DFT results

Within PBEsol, Pb4SnS3Se2 (I4/mmm) (+3.6% biaxial strain in the (110) plane) (remark: doubtful: the gap is so narrow that the bands may be crossed or inverted) is found to have a calculated minimum direct band gap of 0.131 eV.
Within r2SCAN+rVV10 with HSE06 band edges, tetragonal Zr₅Te₄(100) on monoclinic InTaO₄(110) (remark: this method failed a lab check: a barrier's change between two metals on one substrate) is found to have a Schottky barrier Φn of 1.31 eV and a Schottky barrier Φp of 4.05 eV.